Task: estimate the r2SCAN+rVV10 with HSE06 band edges result for Fm3̄m Pd(100) on Fd3̄m Si(100) (remark: this method failed a lab check: a barrier's change between two metals on one substrate).
Answer: electron barrier 0.686 eV and hole barrier 0.430 eV
Experimentally, Pd on Si has a Schottky barrier for electrons of 0.72 eV (n-type) and a Schottky barrier for holes of 0.488 eV (p-type, I-V).

Q: What does r2SCAN with HSE06 band edges give for 4H-SiC(0001̄) with a La₂Ni₃ overlayer (remark: this method failed its lab check)?
A: The electron barrier is 1.20 eV and the hole barrier is 1.93 eV.

Q: What does r2SCAN with HSE06 band edges give for 3C-SiC(110) with a Nb₃Te overlayer (remark: this method failed its lab check)?
A: The electron barrier is 0.43 eV and the hole barrier is 1.79 eV.

Task: estimate the r2SCAN+rVV10 with HSE06 band edges result for Ru(0001) on YAlO3(100) (orthorhombic perovskite structure).
Answer: electron barrier 3.45 eV

Q: What does r2SCAN+rVV10 with HSE06 band edges give for P2₁/c MoO₂(010) on Pm3̄m SrZrO₃(100) (remark: this method failed a lab check: a barrier's change between two metals on one substrate)?
A: The electron barrier is 3.07 eV and the hole barrier is 1.78 eV.

Task: estimate the r2SCAN with HSE06 band edges result for diamond(111) with a NiAs₂ overlayer (remark: this method failed its lab check).
Answer: electron barrier 3.97 eV and hole barrier 1.32 eV

Task: estimate the r2SCAN+rVV10 with HSE06 band edges result for Ni(001) on WO3(−101) (monoclinic tungsten trioxide structure).
Answer: electron barrier 0.0564 eV

Task: estimate the r2SCAN+rVV10 with HSE06 band edges result for an Ag(111)/Y₂SiO₅(001) (X2 oxyorthosilicate type) stack.
Answer: electron barrier 3.55 eV

Task: estimate the r2SCAN+rVV10 with HSE06 band edges result for Fm-3m Pd(100) on Pbcn MgTe2O5(110), fit 2 (remark: this method failed a lab check: a barrier's change between two metals on one substrate).
Answer: electron barrier 2.37 eV and hole barrier 0.900 eV

Task: estimate the r2SCAN+rVV10 with HSE06 band edges result for P2₁/m Nb₂Se₃(101̄) on R3̄m NaErS₂(0001) (remark: this method failed a lab check: a barrier's change between two metals on one substrate; 4f levels left out).
Answer: electron barrier 2.84 eV and hole barrier 0.296 eV

Task: estimate the r2SCAN with HSE06 band edges result for GaN(0001̄) with a ZrBi overlayer (remark: this method failed its lab check).
Answer: electron barrier 0.42 eV and hole barrier 2.73 eV

Q: What does r2SCAN with HSE06 band edges give for InP(110) with an AuGa overlayer (remark: this method failed its lab check)?
A: The electron barrier is 0.45 eV and the hole barrier is 0.88 eV.

Task: estimate the r2SCAN with HSE06 band edges result for ErGa2 on Ge(001) (remark: this method failed its lab check; 4f levels left out).
Answer: electron barrier 0.34 eV and hole barrier 0.31 eV

Task: estimate the r2SCAN+rVV10 with HSE06 band edges result for Fm3̄m Cu(110) on R3m CsGeI₃(112̄0) (remark: this method failed a lab check: a barrier's change between two metals on one substrate).
Answer: electron barrier 1.40 eV and hole barrier -0.335 eV

Task: estimate the r2SCAN+rVV10 with HSE06 band edges result for the Hf(0001)/single-layer MoSSe (S side down) contact (remark: this method failed a lab check: a barrier's change between two contacts, against spectra).
Answer: electron barrier 0.801 eV and hole barrier 1.146 eV

Q: What does r2SCAN+rVV10 with HSE06 band edges give for Pm3̄m TbHg(100) on R3̄m CuAlO₂(011̄2) (remark: this method failed a lab check: a barrier's change between two metals on one substrate; 4f levels left out)?
A: The electron barrier is 0.98 eV and the hole barrier is 2.51 eV.

Task: estimate the r2SCAN with hybrid band edges result for a GaN channel with an a-Si₀.₇Ca₀.₃O₁.₀₃N₀.₄₄ dielectric (remark: a learned potential made the glass; this method failed a lab check: barrier for electrons).
Answer: electron barrier 2.752 eV

Task: estimate the r2SCAN with HSE06 band edges result for CdTe(001) with a Mo₃Si overlayer (remark: this method failed a lab check: a barrier's change between two contacts on one III–V crystal; this method failed a lab check: a barrier's change between two nitrides or other such compounds on Si or Ge).
Answer: electron barrier 0.35 eV and hole barrier 0.89 eV

Task: estimate the r2SCAN+rVV10 with HSE06 band edges result for Pm3̄m NbIr₃(110) on Fm3̄m CaF₂(110) (remark: this method failed a lab check: a barrier's change between two metals on one substrate).
Answer: electron barrier 3.00 eV and hole barrier 6.50 eV

Task: estimate the r2SCAN+rVV10 with HSE06 band edges result for P6₃/mmc Cr₂AlC(0001) on F4̄3m ZnS(110), coincidence cell 3 (remark: this method failed a lab check: a barrier's change between two metals on one substrate).
Answer: electron barrier 0.985 eV and hole barrier 2.42 eV

Q: What does r2SCAN+rVV10 with HSE06 band edges give for the VS₂/single-layer HfS₂ contact (remark: this method failed a lab check: a barrier's change between two contacts, against spectra)?
A: The electron barrier is 0.734 eV and the hole barrier is 1.319 eV.

Task: estimate the r2SCAN+rVV10 with HSE06 band edges result for Fm3̄m HfN(100) on F4̄3m BN(100) (remark: this method failed a lab check: a barrier's change between two metals on one substrate).
Answer: electron barrier 2.11 eV and hole barrier 3.68 eV

Q: What does r2SCAN+rVV10 with HSE06 band edges give for I4/mmm WSi2(001) on Fd-3m Ag2MoO4(110) (remark: this method failed a lab check: a barrier's change between two metals on one substrate)?
A: The electron barrier is 1.72 eV and the hole barrier is 1.78 eV.

Task: estimate the r2SCAN+rVV10 with HSE06 band edges result for Fm3̄m Co₂FeAl(110) on F4̄3m ZnS(110) (remark: this method failed a lab check: a barrier's change between two metals on one substrate).
Answer: electron barrier 1.39 eV and hole barrier 2.01 eV

Q: What does r2SCAN+rVV10 with HSE06 band edges give for K(110) on HfO2(−111) (baddeleyite structure)?
A: The electron barrier is 0.675 eV.

Task: estimate the r2SCAN with HSE06 band edges result for 3C-SiC(110) with a ZrIr₂ overlayer (remark: this method failed its lab check).
Answer: electron barrier 0.70 eV and hole barrier 1.52 eV

Task: estimate the r2SCAN with HSE06 band edges result for InAlAs₂(110) with a PdSi overlayer (remark: this method failed a lab check: a barrier's change between two contacts on one III–V crystal; this method failed a lab check: a barrier's change between two nitrides or other such compounds on Si or Ge).
Answer: electron barrier 0.62 eV and hole barrier 0.74 eV

Task: estimate the r2SCAN+rVV10 with HSE06 band edges result for P4₁2₁2 Ti₅Si₄(001) on F4̄3m BAs(100) (remark: this method failed a lab check: a barrier's change between two metals on one substrate).
Answer: electron barrier 1.28 eV and hole barrier 0.471 eV

Q: What does r2SCAN+rVV10 with HSE06 band edges give for the TiS₂/single-layer WSSe (S side down) contact (remark: this method failed a lab check: a barrier's change between two contacts, against spectra)?
A: The electron barrier is 1.71 eV and the hole barrier is 0.219 eV.

Task: estimate the r2SCAN with HSE06 band edges result for Ge(111) with an IrSi overlayer.
Answer: electron barrier 0.64 eV and hole barrier 0.01 eV

Task: estimate the r2SCAN+rVV10 with HSE06 band edges result for Fm3̄m Ca(111) on P6₃/mmc ScAl₃C₃(0001) (remark: this method failed a lab check: a barrier's change between two metals on one substrate).
Answer: electron barrier -0.162 eV and hole barrier 0.892 eV

Task: estimate the r2SCAN+rVV10 with HSE06 band edges result for Fd-3m SrPd2(100) on P4/nmm CaHBr(001) (remark: this method failed a lab check: a barrier's change between two metals on one substrate).
Answer: electron barrier 1.09 eV and hole barrier 4.07 eV